Calculated properties

When C_i diffusion in hexagonal boron nitride (-2 charge state) is calculated with RPA+ on r²SCAN's orbitals (remark: this method missed its lab check), the migration barrier in the (0 0 1) plane is 0.94 eV.
We ran DFT (r2SCAN) on vacancy-assisted diffusion of substitutional chlorine on oxygen sites in rutile tin dioxide (+3 charge state) (remark: this method missed its lab check) and found that its migration energy for three-dimensional diffusion is 1.84 eV.
We ran r²SCAN on a learned potential's paths on Rh_i diffusion in Rh2Ge (Pnma) (path: the easiest) and found that its migration energy barrier is 0.73 eV.
We ran RPA+ on r²SCAN's orbitals on Ti migration by the interstitial mechanism in MgO (rock-salt, charge +2, unpaired electrons: 2) (remark: In r2SCAN a form with the displaced host atom further from the guest, or the host further rearranged, lies up to 0.2 eV below the lowest compact form; this method missed its lab check) and found that its migration energy for three-dimensional diffusion is 1.00 eV.
We ran DFT (r2SCAN) on vacancy-assisted diffusion of substitutional indium on zinc sites in zincblende zinc sulfide (F-43m) (-1 charge state) and found that its migration barrier in all three dimensions is 1.42 eV and its peak energy of the highest guest-atom jump is 0.93 eV.
When Sb_i diffusion in 3C-silicon carbide (F-43m) (+3 charge state) is calculated with hybrid DFT (HSE06) (remark: r2SCAN's barrier changed by -0.59 eV from the smaller supercell to the larger, so it may not be converged in the cell's size; In r2SCAN a form with the displaced host atom further from the guest, or the host further rearranged, lies up to 0.5 eV below the lowest compact form), the migration barrier in all three dimensions is 3.59 eV.
We ran hybrid DFT (HSE06) on O migration by the interstitial mechanism in MoS2 (bulk 2H, charge 0) (remark: this method missed its lab check) and found that its migration barrier in the (0 0 1) plane is 1.86 eV.
We ran DFT (r2SCAN) on vacancy-assisted diffusion of substitutional carbon on nitrogen sites in wurtzite aluminum nitride (neutral) (remark: this method missed its lab check) and found that its migration barrier in the (0 0 1) plane is 4.95 eV.
We ran DFT (r2SCAN) on Sn_i diffusion in α-quartz silica (P3_221) (+2 charge state) (remark: The lowest form's or the saddle's largest moves, in the smaller cell and then in HSE06, add up to over 0.8 Å, so HSE06's value is less sure) and found that its migration barrier E_m in the [0 0 1] direction is 0.21 eV and its 3D migration energy E_m (upper bound) is 1.69 eV.
We ran hybrid DFT (HSE06) on B_i diffusion in rhombohedral lanthanum aluminate (+3 charge state) (remark: this method missed its lab check) and found that its migration barrier in the (0 0 1) plane is 1.52 eV.
When Sn_i diffusion in ordered zincblende Si0.5Ge0.5 (neutral) is calculated with hybrid DFT (HSE06), the migration energy for three-dimensional diffusion is 1.21 eV.
We ran RPA+ on r²SCAN's orbitals on H_i diffusion in zincblende zinc selenide (+1 charge state) (remark: this method missed its lab check) and found that its migration energy for three-dimensional diffusion is 0.60 eV.
When Si_i diffusion in hexagonal tantalum disilicide (path: the easiest) is calculated with r²SCAN on a learned potential's paths, the migration energy barrier is 0.52 eV.
When Ag_i diffusion in anatase titanium dioxide (+2 charge state, unpaired electrons: 1) is calculated with hybrid DFT (HSE06) (remark: this method missed its lab check), the migration energy for three-dimensional diffusion is 1.02 eV.
When oxygen vacancy diffusion in Bi2OS2 (P4/nmm) (ion charge: -2, path: the easiest) is calculated with r²SCAN+rVV10 on a learned potential's paths, the migration energy barrier is 0.52 eV.
We ran RPA+ on r²SCAN's orbitals on Cd migration by the vacancy mechanism in ZnO (wurtzite, on Zn's site, paired with a vacancy of Zn, charge -2) (remark: this method missed its lab check) and found that its migration energy for three-dimensional diffusion is 1.16 eV.
When Pt_i diffusion in θ-alumina (C2/m) (neutral) is calculated with hybrid DFT (HSE06), the migration barrier E_m in the [0 1 0] direction is 0.95 eV.
We ran DFT (r2SCAN) on Ga migration by the interstitial mechanism in Y2O3 (Ia-3) (bixbyite, charge +3) and found that its migration barrier in all three dimensions is 1.34 eV.
We ran RPA+ on HSE06's orbitals on Au migration by the interstitial mechanism in InP (zinc-blende, charge +1) and found that its migration energy for three-dimensional diffusion is 0.58 eV.
When Al_i diffusion in bixbyite indium oxide (+3 charge state) is calculated with CCSD(T) embedded in RPA+ (remark: this method missed its lab check), the migration energy for three-dimensional diffusion is 1.64 eV.
We ran hybrid DFT (HSE06) on Mo_i diffusion in diamond-cubic silicon (Fd-3m) (neutral) (remark: At the highest saddle the closed shell isn't the lowest electronic state; If the spin changes on the way, to 2 unpaired electrons, the barrier in r2SCAN could be as low as 2.26 eV; If the spin changes on the way, to 2 unpaired electrons, the barrier in HSE06 could be as low as 2.20 eV; If the spin changes on the way, to 4 unpaired electrons, the barrier in r2SCAN in the smaller cell could be as low as 2.32 eV) and found that its migration barrier in all three dimensions is 2.61 eV.